{"compound": "corundum-type In2O3", "space_group": "R-3c, #167", "method": "PET-OMat-S (machine-learned potential)", "unit cell volume (hexagonal axes) [Å³]": 398.5, "number of atoms in the cell": 30, "volume per atom [Å³]": 13.28}
{"compound": "Ga3 N4 Y1", "space_group": "Cm, #8", "method": "r2SCAN", "unit-cell volume [Å³]": 207.9, "number of atoms in the cell": 16}